Simulation summary

monoclinic cesium rubidium europium fluoride Cs2RbEuF6 (P21/c, No. 14), 151Eu Mössbauer spectrum / r²SCAN / δ(Eu) relative to EuF3 2.3 mm/s